Computed values

Within r2SCAN+rVV10 shifted to the HSE06 gap, C13H10N2O4 in P-1 is found to have a refractive index n for 589 nm light polarised at 40° to the c axis of 1.80, an index of refraction at 47° to the a-axis for a wavelength of 589 nm of 1.88 and a real part of the refractive index at 589 nm with the electric field 49° off the b axis of 2.15. Within DFT-r2SCAN, Sc₂Pd₃Cu₂ in C2/m, #12 is found to have a Vzz(Sc) of 1.57 ×10²¹ V/m², an EFG asymmetry parameter η at the Sc site of 0.09, an absolute value of eQV_zz/h at the scandium nucleus of 8.34 MHz, a highest Sc NQR frequency of 1.78 MHz, a Vzz(Cu) of -1.33 ×10²¹ V/m² and an EFG asymmetry parameter η at the Cu site of 0.53. Within DFT-r2SCAN, alpha-MnAs in P63/mmc is found to have a magnetic moment of 1.83 Bohr magnetons per atom. When it is measured, the saturation moment per atom is 1.7 μB (NiAs type, extrapolated to 0 K, magnetization). Within r2SCAN with HSE06 band edges, a C-on-O substitution (C_O) in beta-SbO₂ (at (0.19, 0.45, 0.68), Wyckoff 8f, defect E_form minimized over allowed chemical potentials) is found to have an E_form at the VBM (q = +2) of 2.18 eV, an E_form at the VBM (q = +1) of 4.34 eV, an E_form at the VBM (q = 0) of 5.30 eV and an E_form at the VBM (q = -1) of 6.99 eV. Within DFT-r2SCAN, La₃NiInS₇ in P6₃, #173 is found to have a phonon contribution to the Helmholtz free energy (T = 50 K) of 33 meV atom⁻¹, a phonon contribution to the Helmholtz free energy (T = 100 K) of 29 meV atom⁻¹, a phonon contribution to the Helmholtz free energy (T = 200 K) of 10 meV atom⁻¹, a phonon contribution to the Helmholtz free energy (T = 298 K) of -20 meV atom⁻¹, a phonon contribution to the Helmholtz free energy (T = 600 K) of -153 meV atom⁻¹ and a phonon contribution to the Helmholtz free energy (T = 1000 K) of -388 meV atom⁻¹. Within DFT-r2SCAN, Nb₂Ni₃Rh₃ in Pmmm, #47 is found to have an unscreened intraband plasma energy of 3.42 eV, a smallest principal value of unscreened ħω_p of 3.05 eV, a first (lowest) plasmon energy of 9.40 eV, a solar absorptance of an opaque sample of 37 %, a visible light transmittance of a 10 nm film of 8 % and a width of the photon-energy range with hyperbolic dispersion of 0.00 eV. Within DFT-r2SCAN, SrEuZn₂O₂S₂ in P3m1, #156 is found to have an elastic constant C11 of 121 GPa, an elastic constant C12 of 53.5 GPa, an elastic constant C13 of 50.3 GPa, an elastic constant C33 of 90.2 GPa, an elastic constant C44 of 33.1 GPa and an elastic constant C14 of -0.1 GPa. Within r2SCAN+rVV10 shifted to the HSE06 gap, Pb₉(ClO₄)₂F₁₆ in R-3, #148 is found to have a direct-transition absorption onset at α = 1 × 10⁴ cm⁻¹ of 6.19 eV, a calculated E_onset − Eg of 0.08 eV, a direct-transition absorption onset at α = 10 × 10⁴ cm⁻¹ of 6.34 eV, a 589 nm absorption coefficient due to k-conserving transitions of 0.00 per μm and an ideal solar cell efficiency for a 0.5 μm thick absorber with direct absorption only of 0.0 %. TiNbC in P3m1 was studied in DFT-r2SCAN (remark: the magnetic order is undecided), where its largest local moment equals 0.19 μB, its net magnetization equals 0.19 T and its magnitude of the spin polarization at the Fermi level equals 43 %. A Tm-on-Zn substitution (Tm_Zn) in chalcopyrite ZnSiSb₂ (optimal growth conditions for forming the defect) was studied in r2SCAN+rVV10 with HSE06 band edges, where its defect formation energy at mid-gap equals 2.68 eV. Sr6PtBi2 in P-62m was studied in r2SCAN+rVV10, where its crystallographic density Dx equals 5.85 g cm⁻³. a CuPdRhS₄(011) slab in Imma, #74 (terminated by a half layer of Pd over Cu) was studied in DFT-r2SCAN, where its perpendicular relaxation of the outermost palladium atoms away from the slab's central plane equals -0.21 Å. Ti₅Ga₃ in P6₃/mcm, #193 was studied in DFT-r2SCAN, where its Ti RMS displacement per axis at 298 K equals 0.075 Å and its Ga RMS displacement per axis at 298 K equals 0.076 Å. NbN(100) [Fm-3m] grown on ThSe(100) [Fm-3m] was studied in r2SCAN+rVV10, where its work of separation equals 1.40 J/m2, its shortest distance across the interface equals 2.56 Å and its Φ(NbN) − Φ(ThSe) equals 0.53 eV. Within DFT-HSE06, Li₂Zr₂CoIrSn₂ in P-4m2, #115 is found to have a calculated band gap of 1.38 eV. Within r2SCAN+rVV10, a Bi₂OS₂(101) slab in P4/nmm, #129 (terminated by BiS over O) is found to have a surface energy of 0.76 J/m2. ScRhP in P-62m, #189 was studied in DFT-r2SCAN, where its reflectance at a wavelength of 450 nm equals 45 %, its reflectance at a wavelength of 550 nm equals 43 %, its reflectance at a wavelength of 633 nm equals 45 % and its reflectance at a wavelength of 650 nm equals 46 %. C9H10N3O9Sm in P-1 was studied in r2SCAN+rVV10 (remark: 4f levels left out), where its energy above the ground-state hull equals 159 meV atom⁻¹ and its crystallographic density Dx equals 2.35 g cm⁻³. Within DFT-r2SCAN, CaTiNbIr₂ in I-4m2, #119 (remark: metallic, and in good metals electrons carry most of the heat) is found to have a Wiedemann–Franz estimate of κe at T = 300 K of 29 W m⁻¹ K⁻¹, a B/G ratio of 3.15, a longitudinal sound velocity of 4.76 km/s, a vt of 2.25 km/s, an average sound velocity of 2.53 km/s, a characteristic Debye temperature Θ of 277 K and an amorphous limit of the lattice thermal conductivity of 0.70 W m⁻¹ K⁻¹. Sc₂Ti₂N₃ in C2/m, #12 was studied in anisotropic Eliashberg theory in r2SCAN, where its anisotropic Migdal–Eliashberg critical temperature Tc (r²SCAN, SOC-corrected where applicable) equals 1.1 K. Within rVV10, a sheet of ordered In₀.₅Al₀.₅Cl₃ in C2, #5 (1 monolayer) is found to have a cleavage energy of 0.22 J/m2. ZrSnSi2O8 in I-4 (+3% biaxial strain in the (001) plane) was studied in DFT-HSE06, where its calculated band gap equals 4.40 eV. Within DFT-r2SCAN, SrCa₂SbN in P4/mmm, #123 is found to have a CBM effective mass of 0.26 m_e. C14H8AgN5 in C2/c was studied in r2SCAN+rVV10 shifted to the HSE06 gap, where its refractive index n for 589 nm light polarised at 41° to the c axis equals 1.67, its refractive index at 589 nm for light polarized along b equals 2.04 and its index of refraction at 48° to the a-axis for a wavelength of 589 nm equals 2.14.